r2SCAN gives the (10-10) surface of YPt2Ge [P63/mmc] (15.0 Å film) a surface energy of 1.8 J/m².
r2SCAN gives Y<sub>2</sub>Fe<sub>2</sub>Ga<sub>2</sub>C [C2/m, #12] a Fermi-level DOS projected onto Y 4d orbitals (per eV per Y atom) of 0.59, a Fermi-level DOS projected onto Fe 3d orbitals (per eV per Fe atom) of 0.75, a Fermi-level DOS projected onto Ga 4s orbitals (per eV per Ga atom) of 0.026, a Fermi-level DOS projected onto Ga 4p orbitals (per eV per Ga atom) of 0.41 and a Fermi-level DOS projected onto C 2p orbitals (per eV per C atom) of 0.18.
r2SCAN+rVV10 predicts that a Fd-3m TiW(110) [bcc (110)]/Pbca ZnAs(010) stack has a minimum interfacial distance of 2.51 angstrom and a potential step due to the interface dipole of 0.120 eV.
HSE06 predicts that Rb3MnCl5 [I4/mcm] has a C<sub>44</sub> of 9.37 GPa, a highest spin moment of any atom of 4.462 μ_B, a polycrystalline Poisson's ratio ν (Hill average) of 0.267, a longitudinal wave velocity of the polycrystalline aggregate of 2.793 km s⁻¹, an aggregate shear-wave velocity V<sub>S</sub> of 1.576 km s⁻¹ and a Debye temperature from elastic constants of 163.4 K.
r2SCAN predicts that Ta<sub>3</sub>VFe<sub>2</sub> [P4/mmm, #123] has a ΔH<sub>f</sub> of 0.0 eV atom⁻¹.
r2SCAN gives Ca<sub>2</sub>ZnAsN [P2<sub>1</sub>/m, #11] a high-frequency relative permittivity of 7.75, an ε<sub>ionic</sub> of 8.94, a refr. index of 2.78, an optical birefringence of 0.394, a reflectance in the transparent region below the gap of 0.222 and an electronic polarizability of 16.2 Å³ per formula unit.
r2SCAN+rVV10 and r2SCAN predicts that germanium disulfide (GeS<sub>2</sub>) [P4<sub>2</sub>/nmc, #137] has a strongest IR peak position of 336 cm⁻¹, an I<sub>IR</sub> of the strongest band of 702 km/mol, a total infrared intensity of 848 km/mol and a highest polar LO phonon frequency of 464 cm⁻¹.
r2SCAN gives SrSe<sub>4</sub> [Cmmm, #65] a cell volume per atom of 29 Å^3/atom.
r2SCAN+rVV10 with HSE06 band edges predicts that praseodymium replacing silver in silver tetrachloroaurate (AgAuCl<sub>4</sub>) [C2/c, #15] (remark: 4f levels left out) has a (2+/1+) defect level above the top of the valence band of 0.83 eV, a (2+/1+) defect level below the bottom of the conduction band of 0.94 eV, a (1+/0) defect level above the top of the valence band of 1.52 eV and a (1+/0) defect level below the bottom of the conduction band of 0.25 eV.
r2SCAN+rVV10 with HSE06 band edges predicts that a vertical PtSTe/GaSe heterostructure of monolayers has a ΔE<sub>c</sub> (PtSTe relative to GaSe) of -0.385 eV.
PBEsol gives Zr2Ta2Pt4SiGe3 [P1] (2 + 2 superlattice) a ΔH<sub>f</sub> of -0.8 eV atom⁻¹.
HSE06 predicts that iron replacing antimony in antimony trioxide (Sb<sub>2</sub>O<sub>3</sub>) [Pccn, #56] (remark: further charges may be stable) has a (1+/0) defect level above the top of the valence band of 0.15 eV, a (1+/0) defect level below the bottom of the conduction band of 3.04 eV, a (0/1-) defect level above the top of the valence band of 0.82 eV, a (0/1-) defect level below the bottom of the conduction band of 2.37 eV, a (1-/3-) defect level above the top of the valence band of 3.15 eV and a (1-/3-) defect level below the bottom of the conduction band of 0.05 eV.
r2SCAN predicts that CsH<sub>3</sub>Se<sub>2</sub>O<sub>8</sub> [P2<sub>1</sub>/c, #14] has a ΔH<sub>f</sub> of -1.0 eV atom⁻¹.
HSE06 predicts that La migration by the vacancy mechanism in Sc2O3 [Ia-3] (bixbyite, on Sc's site, paired with a vacancy of Sc, charge -3) has a migration barrier in all three dimensions of 2.95 eV.
r2SCAN gives Mg<sub>3</sub>Sn<sub>5</sub> [Cmmm, #65] a hyperbolic bandwidth of 0.00 eV and an interband ε<sub>2</sub> averaged over 800–2500 nm of 69.
r2SCAN gives the (201) face of ytterbium(II) bromide (YbBr<sub>2</sub>) [Pnnm, #58] a surface energy of 0.3 J/m².
PBEsol predicts that lithium tetraborate (Li<sub>2</sub>B<sub>4</sub>O<sub>7</sub>) [I4<sub>1</sub>cd, #110] has a high-frequency relative permittivity of 2.62.
r2SCAN gives AgGa<sub>3</sub>Al<sub>2</sub> [C2/m, #12] a Fermi-level DOS projected onto Ag 4d orbitals (per eV per Ag atom) of 0.059, a Fermi-level DOS projected onto Ga 4s orbitals (per eV per Ga atom) of 0.12, a Fermi-level DOS projected onto Ga 4p orbitals (per eV per Ga atom) of 0.27 and a Fermi-level DOS projected onto Al 3p orbitals (per eV per Al atom) of 0.25.
r2SCAN with HSE06 band edges predicts that a boron vacancy in Tb<sub>3</sub>WO<sub>6</sub>(BO<sub>3</sub>) [P6<sub>3</sub>, #173] (remark: further charges may be stable; 4f levels left out) has a (1-/3-) defect level above the top of the valence band of 2.71 eV and a (1-/3-) defect level below the bottom of the conduction band of 2.15 eV.
r2SCAN+rVV10 predicts that As<sub>2</sub>S<sub>2</sub>Se [R3m, #160] has a cell volume per atom of 21 Å^3/atom.
r2SCAN predicts that CdAl2SeTe3 [P1] has a Debye temperature from elastic constants of 205.0 K.
MS-PBEl gives LaTiAs [P4/nmm] a density of states within about 0.2 eV of the Fermi energy of 0.871 states/eV per atom.
r2SCAN+rVV10 gives Ag<sub>3</sub>InAl<sub>2</sub>Se<sub>6</sub> [I-4, #82] an electron density-of-states effective mass of 0.15 m_0, an effective density of states in the conduction band at 300 K of 1.4e+18 cm^-3, an energy separation between the two lowest conduction bands of 1.22 eV, a hole mass of 1.2 m_0, a DOS effective mass m*<sub>DOS</sub> (holes) of 1.5 m_0 and an effective DOS N<sub>v</sub> (T = 300 K) of 4.5e+19 cm^-3.
r2SCAN with HSE06 band edges predicts that chlorine replacing oxygen in bismuth scandate (BiScO<sub>3</sub>) [C2/c, #15] (Wyckoff position 8f (0.16, 0.46, 0.37)) has a zero-phonon transition energy for hole capture by the q = 0 defect of 3.36 eV, an E<sub>rel</sub> (h⁺ capture at q = 0) of 1.44 eV, a mean phonon energy E<sub>ph</sub> for capture of a hole by the 0 charge state of 29 meV, a classical activation barrier to radiationless hole capture at a centre of charge 0 of 0.64 eV, a vertical emission energy for radiative hole capture by the 0 state of 1.92 eV and a full width at half maximum of the emission band at 300 K for hole capture at charge 0 of 0.67 eV.
r2SCAN gives B2 AuCd a number of 5d electrons per gold atom in filled states of 9.8, an occupied Au 5d band centre relative to E<sub>F</sub> of -4.72 eV, a number of 4d electrons per cadmium atom in filled states of 10 and an occupied Cd 4d band centre relative to E<sub>F</sub> of -9.43 eV.
LDA gives C<sub>20</sub>H<sub>12</sub>N<sub>4</sub>NiS<sub>8</sub> [P-1, #2] a density of states within about 0.4 eV of the Fermi energy of 0.109 states/eV per atom, a spin polarization near the Fermi level of -1.58 % and a highest spin moment of any atom of 0.168 μ_B.
HSE06 predicts that BaZrMoN<sub>4</sub> [P2<sub>1</sub>/m, #11] has a calculated E<sub>g</sub>^dir of 2.65 eV and a calculated electronic band gap E<sub>g</sub> with SOC included of 2.65 eV.
r2SCAN gives YFe<sub>2</sub>SiB [I4mm, #107] a total magnetic moment per atom of 0.0 Bohr magnetons per atom.
r2SCAN gives YRhIn [P-62m, #189] a ΔH<sub>f</sub> of -0.8 eV atom⁻¹.
r2SCAN gives Sr-122 (SrFe<sub>2</sub>As<sub>2</sub>) [I4/mmm, #139] a G-modulus of 33 GPa and a Young's modulus of elasticity of 83 GPa.
r2SCAN gives V<sub>4</sub>CrRu<sub>5</sub> [P4/mmm, #123] a magnetisation μ<sub>0M</sub> of 0.096 T and a DOS spin polarization at E<sub>F</sub> of 28 %.
r2SCAN+rVV10 with HSE06 band edges predicts that AgMg(110) on 4H-structured SiC(10−10) has an electron Schottky barrier of 1.81 eV.